Calculated properties

tetragonal MoSi2
functional: r2SCAN
percent change of axes for 1 percent of volume (a): 0.36
percent change of axes for 1 percent of volume (c): 0.28

Cu2HgSnSe2S2 (#42)
functional: r2SCAN
percent change of axes for 1 percent of volume (a): 0.36
percent change of axes for 1 percent of volume (b): 0.31
percent change of axes for 1 percent of volume (c): 0.33

NaHSO4·H2O (Cc)
functional: r2SCAN
percent change of axes for 1 percent of volume (a): 0.24
percent change of axes for 1 percent of volume (b): 0.24
percent change of axes for 1 percent of volume (c): 0.39

Hg2CdSeS2 (#36)
functional: r2SCAN+rVV10
percent change of axes for 1 percent of volume (a): 0.35
percent change of axes for 1 percent of volume (b): 0.35
percent change of axes for 1 percent of volume (c): 0.30